Simulation summary

Within r²SCAN, RbYTe2 (space group P-3m1, trigonal) is found to have a unit cell volume of 152.2 Å³, a number of formula units Z of 1 and a volume per atom of 38.04 Å³.

Within r²SCAN+rVV10, C15H13BrO5S (space group P-1, triclinic) is found to have a unit cell volume of 709.8 Å³ and a number of atoms in the cell of 70.

Within r²SCAN, Zn5SnSe4Te2 (space group Pmm2) is found to have a cell volume (Z = 1) of 266.7 Å³ and a volume per atom of 22.23 Å³.

Within r²SCAN, Ti2VW3N6 (space group Imm2, orthorhombic) is found to have a conventional cell volume of 232.7 Å³ and a number of formula units Z of 2.

Pa2S3 (space group Pnma, orthorhombic) was studied in r²SCAN, where its conventional cell volume (20 atoms) equals 431.6 Å³ and its volume per atom equals 21.58 Å³.

CsLiTeBr4Cl2 (space group C2, monoclinic) was studied in HSE06, where its cell volume equals 676.7 Å³, its number of atoms in the cell equals 18 and its volume per atom equals 37.59 Å³.

YNi4Ge (space group Cmmm) was studied in MACE-MPA-0 (machine-learned potential), where its cell volume V (12 atoms) equals 169.5 Å³.

Within PET-OMat-S (machine-learned potential), LiAgF2 (space group I-42d, tetragonal) is found to have a volume of the unit cell of 222.3 Å³ and a number of atoms in the cell of 16.

Ga2AsN (space group P-4m2) was studied in RPBE, where its volume of the unit cell equals 70.45 Å³ and its number of formula units Z equals 1.

ScAl3O6 (space group Pbca) was studied in r²SCAN, where its volume of the unit cell equals 844.8 Å³ and its number of formula units Z equals 8.

Within SevenNet-0 (machine-learned potential), KLaHf2O6 (space group Pmm2) is found to have a cell volume (10 atoms) of 141.2 Å³.

Within r²SCAN, filled skutterudite YFe4P12 is found to have a unit cell volume (34 atoms) of 466.8 Å³.

Within r²SCAN, BaSr3S4 (space group I4/mmm, tetragonal) is found to have a cell volume V (16 atoms) of 465.3 Å³.

Within LDA, Cd3HgO4 (space group Pm-3m) is found to have a unit cell volume (8 atoms) of 102.8 Å³ and a volume per atom of 12.86 Å³.

La6PtI10 (space group P-1, triclinic) was studied in r²SCAN+rVV10, where its unit cell volume (Z = 1) equals 713.2 Å³ and its volume per atom equals 41.95 Å³.

Cr2F5 (chromium(II,III) fluoride) (space group C2/c, monoclinic) was studied in GGA-PBEsol, where its unit cell volume (28 atoms) equals 343.3 Å³.